Calculated properties

compound	system	theory	longest distance from Ir to its first shell of neighbours [Å]	strain normal to the (100) plane [%]
CoSb2-type IrN2	-1.5% biaxial strain parallel to (100)	HSE06	2.079	0.575